Calculated properties

MgHfIrAl (F-43m, #216) by DFT-PBEsol → static permittivity 36